Simulation summary

r2SCAN+U, scaled to measurement gives cubic Mg8B12O25Te (space group P-43m, No. 215) an Eem(Mn²⁺) from r²SCAN+U of 2.45 eV.